First-principles data

Sc2MgAg3 in P-3m1
functional: DFT (r2SCAN)
resistivity times mean free path along worst axis: 15.6 ×10⁻¹⁶ Ω m²